DFT results

According to HSE06, rhombohedral RbAu3Si (R3m) (biaxially strained by +0.5% in the (11-20) plane) has a unit cell dimension c of 8.788 Å, a density of 9.817 g/cm^3, a nearest-neighbor distance averaged over all atoms of 2.644 Å, a minimum first-shell coordination distance d_min of Si of 2.445 Å, a largest Si–ligand distance in the first coordination shell of 2.639 Å and a strain perpendicular to the (11-20) plane of -0.425 %.
According to r2SCAN+rVV10, tetragonal C5H12Te4 (I-4) (remark: doubtful) has a unit cell dimension c of 8.140 Å.